DFT results

| formula | symmetry | theory | ΔHf [eV atom⁻¹] |
|---|---|---|---|
| Li2Mn3SnO8 | Cmc21 | r²SCAN+U | -2.07 |